Computed values

AlB2-type scandium diboride
functional: TM
conventional cell volume: 29.79 Å³
number of atoms in the cell: 3
volume per atom: 9.929 Å³

SnGe2O5 (space group Cmmm)
functional: r²SCAN+rVV10
unit cell volume (Z = 2): 169.6 Å³
volume per atom: 10.60 Å³

Hf3Rh2Pt intermetallic (space group P4/mmm)
functional: DFT-PBEsol
cell volume (Z = 1): 103.5 Å³

calcium fluorosilicate (space group R-3)
functional: r²SCAN+U
unit cell volume (hexagonal axes, Z = 3): 324.5 Å³

cesium lead mercury chloride (Cs2PbHgCl6) (space group I4/mmm)
functional: DFT-HSE06
unit-cell volume (Z = 2): 670.7 Å³

3R-niobium diselenide
functional: vdW-DF3-opt2
unit cell volume (hexagonal axes): 194.8 Å³
number of atoms in the cell: 9

BaAu (space group Pnma)
functional: DFT (LDA)
volume of the conventional unit cell (Z = 4): 245.8 Å³
volume per atom: 30.73 Å³

Pd2PtAl intermetallic (space group P4/mmm)
functional: DFT-HSE06
cell volume: 57.78 Å³
number of formula units Z: 1
volume per atom: 14.44 Å³

MgIn2Se2Te2 (space group C2)
functional: DFT-r2SCAN
volume of the unit cell (14 atoms): 456.3 Å³
volume per atom: 32.60 Å³

chromium tungsten boride (Cr3W3B8) (space group P-1)
functional: DFT-PBEsol
unit-cell volume (14 atoms): 123.1 Å³

C4VMo7 (space group P3m1)
functional: PET-OMat-S (machine-learned potential)
unit cell volume (Z = 1): 148.6 Å³

NaLiGa2S4 (space group I-4)
functional: DFT-PBEsol
unit-cell volume: 347.1 Å³
number of atoms in the cell: 16

copper aluminum fluoride (CuAlF6) (space group P-3)
functional: MACE-MPA-0+D3(BJ) (machine-learned potential)
conventional cell volume (24 atoms): 276.3 Å³
volume per atom: 11.51 Å³

yttrium(III) sulfide (space group C2/c)
functional: DFT-r2SCAN
cell volume V (Z = 4): 517.5 Å³
volume per atom: 25.87 Å³

Ni2Cu3In intermetallic (space group P6/mmm)
functional: DFT-r2SCAN
volume of the conventional unit cell: 79.20 Å³
number of atoms in the cell: 6

NaNO2 (space group Imm2)
functional: DFT-PBEsol
volume of the conventional unit cell: 106.1 Å³
number of atoms in the cell: 8

Ba2Au3Al5 (space group Ibam)
functional: DFT-r2SCAN
volume of the conventional unit cell: 914.4 Å³
number of formula units Z: 4
volume per atom: 22.86 Å³

V2Mo intermetallic (space group P-3m1)
functional: DFT-r2SCAN
cell volume: 42.00 Å³
number of formula units Z: 1

cesium rhodium iridium antimonide (CsRhIrSb2) (space group I-4m2)
functional: r²SCAN+rVV10
cell volume V (10 atoms): 272.9 Å³
volume per atom: 27.29 Å³

IrSn2 intermetallic (space group Fm-3m)
functional: PET-OMAD-S (machine-learned potential)
conventional cell volume: 254.5 Å³
number of atoms in the cell: 12

C15 SrIr2
functional: r²SCAN+SOC
unit-cell volume: 457.2 Å³
number of formula units Z: 8
volume per atom: 19.05 Å³

antimony(III) oxide (space group Pmmn)
functional: optB88-vdW
unit-cell volume: 167.4 Å³
number of formula units Z: 2

cesium scandium niobium oxide (CsScNb2O7) (space group P4/mmm)
functional: MACE-MPA-0 (machine-learned potential)
unit cell volume: 172.3 Å³
number of formula units Z: 1

VCrNiAl7 intermetallic (space group I4/mmm)
functional: DFT-r2SCAN
unit cell volume (Z = 4): 562.8 Å³
volume per atom: 14.07 Å³